Formula & Functional & Unit cell volume [Å³] & Number of atoms in the cell \\
\hline
α-CdO4S & LDA & 139.2 & 12 \\